hexagonal Ag3Sn in P-6m2 | r²SCAN | energy width ΔE of the hyperbolic window: 0.00 eV | mean imaginary part of the interband dielectric function from 800 to 2500 nm: 22
monoclinic YScAg6 in C2/m | r²SCAN | energy width ΔE of the hyperbolic window: 0.00 eV | mean imaginary part of the interband dielectric function from 800 to 2500 nm: 31
hexagonal LaRh2Ga9 in P6/mmm | r²SCAN | energy width ΔE of the hyperbolic window: 0.00 eV | mean imaginary part of the interband dielectric function from 800 to 2500 nm: 34
orthorhombic MgPd2Sn2 in Pmmn | r²SCAN | energy width ΔE of the hyperbolic window: 0.00 eV | mean imaginary part of the interband dielectric function from 800 to 2500 nm: 30
Ni5ZnSe in P4/mmm | r²SCAN | energy width ΔE of the hyperbolic window: 0.00 eV | mean imaginary part of the interband dielectric function from 800 to 2500 nm: 77
trigonal BaLaAu2Sn2 in P-3m1 | r²SCAN | energy width ΔE of the hyperbolic window: 0.00 eV | mean imaginary part of the interband dielectric function from 800 to 2500 nm: 25
La4CoIr in Cmmm | r²SCAN | energy width ΔE of the hyperbolic window: 0.00 eV | mean imaginary part of the interband dielectric function from 800 to 2500 nm: 31
LaZn in Pnma | r²SCAN | energy width ΔE of the hyperbolic window: 0.00 eV | mean imaginary part of the interband dielectric function from 800 to 2500 nm: 35
tetragonal WNi9In2 in P4/mmm | r²SCAN | energy width ΔE of the hyperbolic window: 0.00 eV | mean imaginary part of the interband dielectric function from 800 to 2500 nm: 65
Y2AuZn2 in C2/m | r²SCAN | energy width ΔE of the hyperbolic window: 0.00 eV | mean imaginary part of the interband dielectric function from 800 to 2500 nm: 45
tetragonal FeNi9Si2 in P4/mmm | r²SCAN | energy width ΔE of the hyperbolic window: 0.00 eV | mean imaginary part of the interband dielectric function from 800 to 2500 nm: 63
monoclinic SrMg in C2/m | r²SCAN | energy width ΔE of the hyperbolic window: 0.00 eV | mean imaginary part of the interband dielectric function from 800 to 2500 nm: 32
trigonal Ba2PtZn6 in P-3m1 | r²SCAN | energy width ΔE of the hyperbolic window: 0.00 eV | mean imaginary part of the interband dielectric function from 800 to 2500 nm: 36
orthorhombic Sr2Au3In in Fmmm | r²SCAN | energy width ΔE of the hyperbolic window: 0.00 eV | mean imaginary part of the interband dielectric function from 800 to 2500 nm: 21
CaLa2Zn2 in Cmcm | r²SCAN | energy width ΔE of the hyperbolic window: 0.00 eV | mean imaginary part of the interband dielectric function from 800 to 2500 nm: 47
Zr2AgC in Cmcm | r²SCAN | energy width ΔE of the hyperbolic window: 0.00 eV | mean imaginary part of the interband dielectric function from 800 to 2500 nm: 30
monoclinic Ca3IrZn3 in C2/m | r²SCAN | energy width ΔE of the hyperbolic window: 0.00 eV | mean imaginary part of the interband dielectric function from 800 to 2500 nm: 33
monoclinic Sr2MgGa2 in C2/m | r²SCAN | energy width ΔE of the hyperbolic window: 0.00 eV | mean imaginary part of the interband dielectric function from 800 to 2500 nm: 26
orthorhombic In3Sn2 in Immm | r²SCAN | energy width ΔE of the hyperbolic window: 0.00 eV | mean imaginary part of the interband dielectric function from 800 to 2500 nm: 42
Y3Rh4In4 in Immm | r²SCAN | energy width ΔE of the hyperbolic window: 0.00 eV | mean imaginary part of the interband dielectric function from 800 to 2500 nm: 48
trigonal NbVCAs in P-3m1 | r²SCAN | energy width ΔE of the hyperbolic window: 0.00 eV | mean imaginary part of the interband dielectric function from 800 to 2500 nm: 39
rhombohedral BaCa2Ag9 in R-3m | r²SCAN | energy width ΔE of the hyperbolic window: 0.00 eV | mean imaginary part of the interband dielectric function from 800 to 2500 nm: 48
orthorhombic Y3Ni2Zn9 in Immm | r²SCAN | energy width ΔE of the hyperbolic window: 0.00 eV | mean imaginary part of the interband dielectric function from 800 to 2500 nm: 47
hexagonal Ca2LaCu6 in P6/mmm | r²SCAN | energy width ΔE of the hyperbolic window: 0.00 eV | mean imaginary part of the interband dielectric function from 800 to 2500 nm: 31